BaAuInSn2 [I4mm] by DFT (r2SCAN) => formation energy -0.58 eV/atom
cadmium monosulfide (CdS) [R3m] by r²SCAN + SOC => undoped Seebeck coefficient (a, 900 K) -651 μV/K, undoped Seebeck coefficient (c, 900 K) -693 μV/K
Ag6MgF12 [R-3] by DFT (r2SCAN) => resistivity times mean free path along worst axis 128 ×10⁻¹⁶ Ω m², spin polarisation of current -100 %
YAg5Te4 [P-1] by r²SCAN+rVV10 => volume 26.3 Å³/atom
Zr4ZnAlN2 [P-6m2] by DFT (r2SCAN) => volume 16.3 Å³/atom
Nb7Ni6 [R-3m] by DFT (r2SCAN) (remark: without LO-TO splitting) => highest zone-center phonon 322 cm-1
HfPdAgIn [F-43m] by DFT (r2SCAN) => wavelength (dip in reflectance) 460 nm, reflectance (dip in reflectance) 36 %
PtO(SeO4) [P-1] by r²SCAN+rVV10 => formation energy -0.51 eV/atom
Ba3Mg2In7 [R-3m] by DFT (r2SCAN) => plasma frequency 4.28 eV, rms Fermi velocity 7.13 ×10⁵ m/s, resistivity times mean free path 20.1 ×10⁻¹⁶ Ω m², lowest plasma frequency 3.77 eV, highest plasma frequency 4.51 eV, resistivity times mean free path along best axis 17.9 ×10⁻¹⁶ Ω m²
P63/mmc CaIn2P2 (10-12) with a Fm-3m Ca (100) overlayer, fit 4 by r²SCAN+rVV10 with HSE06 band edges (remark: this method failed a lab check: a barrier's change between two metals on one substrate) => electron barrier 0.770 eV, hole barrier 0.371 eV
Cu12GeSi3 [P4/mmm] by DFT (r2SCAN) => colour CIELAB (L*) 90, colour CIELAB (a*) 0.00, colour CIELAB (b*) 23, colour CIELAB (C*) 23
Sc2PdAl6 [P-3m1] by DFT (r2SCAN) => volume 17.6 Å³/atom
Pnma LaScO3 (100) with an Im-3m Nb (110) overlayer by r²SCAN+rVV10 with HSE06 band edges (remark: this method failed a lab check: a barrier's change between two metals on one substrate) => electron barrier 1.28 eV, hole barrier 4.56 eV
HfPtGa [P-6m2] by DFT (r2SCAN) => volume 17.0 Å³/atom
Li4FeAsO6 [C2] by r²SCAN+U => electrons per atom (filled shells, O 2p) 5.2, band centre from the valence band top (filled shells, O 2p) -2.79 eV
Sr2AgFe2N3 [C2/c] by hybrid DFT (HSE06) => calculated band gap 1.32 eV